Simulation summary

crystal & symmetry & case & functional & calculated energy band gap [eV] \\
\hline
CuCo$_{2}$Ti$_{8}$C$_{8}$ & I4/mmm & - & r2SCAN & 0.0 \\
Sc3Ni2Zn & P4/mmm & -2.4% biaxial strain in the (100) plane & BLYP & 0.0 \\